Compound; Space group; Functional; Isochoric molar heat capacity at 50 K [J/(mol K)]; Isochoric molar heat capacity at 100 K [J/(mol K)]; Isochoric molar heat capacity at 200 K [J/(mol K)]; Isochoric molar heat capacity at 298 K [J/(mol K)]; Isochoric molar heat capacity at 600 K [J/(mol K)]; Isochoric molar heat capacity at 1000 K [J/(mol K)]
Ca2CdTeO6; P21/c; DFT (r2SCAN); 33; 86; 159; 196; 233; 243
rhombohedral CdAl4Sb4S; R3m, #160; r2SCAN+rVV10; 79; 141; 205; 227; 243; 247
monoclinic CsC2N5; C2/c, #15; DFT (r2SCAN); 52.0; 76.0; 96.8; 116.0; 156.8; 179.2
hexagonal BaZnOTe; P6_3mc, #186; r2SCAN+rVV10; 37.6; 64.8; 85.2; 92.0; 97.6; 98.8